Calculated properties

Task: estimate the r2SCAN with HSE06 band edges result for Si on As's site in alpha-quartz-type GaAsO4 in P3121 (remark: further charges may be stable).
Answer: FWHM at room temperature of the luminescence from electron capture by a centre of charge 0 0.70 eV

Q: What does r2SCAN with HSE06 band edges give for S vacancy in hexagonal Y2O2S in P-3m1 (remark: further charges may be stable)?
A: The spectral width of the emission at room temperature (h⁺ capture, initial q = +1) is 0.52 eV.

Task: estimate the r2SCAN with HSE06 band edges result for Fe$_{\mathrm{Sb}}$ in SbO$_5$As in P2$_1$2$_1$2$_1$.
Answer: spectral width of the emission at room temperature (h⁺ capture, initial q = -1) 0.62 eV

Q: What does r2SCAN with HSE06 band edges give for Ga on Ta's site in Sr2GaTaO6 in I4/m?
A: The FWHM at room temperature of the luminescence from electron capture by a centre of charge -1 is 0.62 eV.

Q: What does DD-RSH-CAM give for F$_{\mathrm{O}}$ in zeta-Nb$_2$O$_5$ (8f lattice site located at 0.11, 0.45, 0.97) (remark: further charges may be stable)?
A: The spectral width of the emission at room temperature (h⁺ capture, initial q = 0) is 0.72 eV.

Task: estimate the r2SCAN with HSE06 band edges result for S$_{\mathrm{F}}$ in hexagonal MgRbF$_3$ in P6$_3$/mmc (12k site at (0.17, 0.33, 0.58)) (remark: further charges may be stable).
Answer: spectral width of the emission at room temperature (h⁺ capture, initial q = -1) 0.65 eV

Task: estimate the r2SCAN with HSE06 band edges result for Al$_{\mathrm{Sn}}$ in SnBiSbO$_6$ in P312 (remark: further charges may be stable).
Answer: FWHM at room temperature of the luminescence from electron capture by a centre of charge 0 0.68 eV

Q: What does r2SCAN with HSE06 band edges give for Zr$_{\mathrm{Sr}}$ in TiZr$_3$Sr$_4$O$_{12}$ in P$\bar{1}$ (site multiplicity 2, Wyckoff letter i, coordinates 0.5, 0.98, 0.74) (remark: further charges may be stable)?
A: The spectral width of the emission at room temperature (h⁺ capture, initial q = +1) is 0.68 eV.

Q: What does r2SCAN+rVV10 with HSE06 band edges give for Li$_{\mathrm{i}}$ in V$_2$O$_5$ in Pnma (remark: further charges may be stable)?
A: The spectral width of the emission at room temperature (h⁺ capture, initial q = 0) is 0.43 eV.

Task: estimate the r2SCAN+rVV10 with HSE06 band edges result for a vanadium-on-zirconium substitution in ZrNBr in R$\bar{3}$m.
Answer: spectral width of the emission at room temperature (h⁺ capture, initial q = 0) 0.49 eV

Q: What does r2SCAN+rVV10 with HSE06 band edges give for Bi$_{\mathrm{Te}}$ in BiTeI in P2$_1$/m (remark: further charges may be stable)?
A: The FWHM at room temperature of the luminescence from electron capture by a centre of charge 0 is 0.24 eV.

Q: What does r2SCAN with HSE06 band edges give for Sn$_{\mathrm{In}}$ in InSc$_3$S$_6$ in R3?
A: The spectral width of the emission at room temperature (h⁺ capture, initial q = 0) is 0.34 eV.